## BaPtPd2Ga4 (R-3m), neutral N interstitial, 32-atom cell
r2SCAN+SOC results
density of states within about 0.4 eV of the Fermi level: 0.346 states/eV per atom

## InP₀.₈₇₅As₀.₁₂₅/Al₀.₅₆₂₅In₀.₄₃₇₅As heterostructure, pseudomorphic on InP(001)
HSE06 with spin–orbit coupling results
electron barrier from the first layer into the second: 0.366 eV
hole barrier from the first layer into the second: -0.073 eV
calculated first layer's gap: 1.234 eV
calculated second layer's gap: 1.528 eV